Computed values

Crystal & Space group & Theory & Remark & Result \\
\hline
CsS & No. 187 & HSE06 hybrid DFT & - & unit cell volume (4 atoms) 161.6 Å³; volume per atom 40.39 Å³ \\
Ru$_{4}$Ta$_{3}$Ti & No. 65 & DFT (PBE) & - & unit cell volume (Z = 2) 249.9 Å³ \\
Zn$_{11}$Ca$_{2}$Ba & No. 71 & HSE06 hybrid DFT & - & unit cell volume (Z = 2) 555.5 Å³ \\
MnHfS$_{3}$O$_{12}$ & No. 161 & r²SCAN+U & - & unit cell volume (hexagonal axes) 1546 Å³; number of atoms in the cell 102 \\
gamma′-Ni3Al & Pm-3m & MEAM (force field) & - & unit cell volume 45.49 Å³; number of formula units Z 1; volume per atom 11.37 Å³ \\
Sn$_{2}$CaSrTe$_{4}$ & No. 10 & r2SCAN meta-GGA & - & unit cell volume 273.7 Å³; number of formula units Z 1 \\
scandium orthoaluminate perovskite & - & PBE0 & - & unit cell volume 185.0 Å³; number of atoms in the cell 20 \\
RbTlI4 & I4mm & r2SCAN meta-GGA & - & unit cell volume 575.9 Å³; number of atoms in the cell 12; volume per atom 47.99 Å³ \\
VWGe$_{2}$Si$_{2}$ & No. 123 & DFT (PBEsol) & - & unit cell volume 82.49 Å³; number of formula units Z 1 \\
ZnMg$_{2}$CaN & No. 123 & HSE06 hybrid DFT & - & unit cell volume (Z = 1) 90.64 Å³ \\
Zn$_{2}$K$_{3}$F$_{7}$ & No. 139 & DFT-LDA & - & unit cell volume (24 atoms) 326.7 Å³ \\
MoLuO$_{4}$Br & No. 2 & HSE06 hybrid DFT & - & unit cell volume 243.1 Å³; number of formula units Z 2 \\
Ti$_{2}$NbMoO$_{8}$ & No. 12 & DFT (PBEsol) & - & unit cell volume 260.5 Å³; number of atoms in the cell 24 \\
Al$_{2}$Pt$_{2}$Co$_{3}$Ti$_{3}$ & No. 12 & DFT (PBEsol) & - & unit cell volume 267.5 Å³; number of formula units Z 2; volume per atom 13.38 Å³ \\
Al$_{3}$Pd$_{2}$Ag$_{2}$ & No. 44 & HISS & doubtful: it relaxed to a cell whose proportions differ from the given one's by over 8% & unit cell volume (14 atoms) 217.4 Å³; volume per atom 15.53 Å³ \\
ZnPtSr$_{2}$Ge$_{2}$ & No. 187 & r²SCAN+rVV10 & - & unit cell volume 144.4 Å³; number of formula units Z 1 \\
SnGa$_{2}$Pd$_{8}$ & No. 12 & r2SCAN meta-GGA & - & unit cell volume 337.3 Å³; number of atoms in the cell 22; volume per atom 15.33 Å³ \\
magnesium telluride (MgTe) & No. 83 & r²SCAN+rVV10 & - & unit cell volume (Z = 8) 685.4 Å³ \\
weissbergite (TlSbS2) & P-1 & r²SCAN+rVV10 & - & unit cell volume 427.5 Å³; number of atoms in the cell 16; volume per atom 26.72 Å³ \\
lanthanum copper oxytelluride (LaCuOTe) & No. 129 & DFT (PBE) & - & unit cell volume 165.5 Å³; number of formula units Z 2 \\
MnCaSe$_{2}$ & No. 166 & r²SCAN+rVV10 & - & unit cell volume (hexagonal axes) 272.0 Å³; number of atoms in the cell 12; volume per atom 22.67 Å³ \\
SrCr3O(PO4)3 & P21/m & r²SCAN+U & - & unit cell volume 479.2 Å³; number of formula units Z 2 \\
dhcp lanthanum metal & No. 194 & vdW-DF & - & unit cell volume 156.5 Å³; number of atoms in the cell 4 \\
AlTi4S8 & R-3m & r2SCAN meta-GGA & - & unit cell volume (hexagonal axes, Z = 3) 716.0 Å³ \\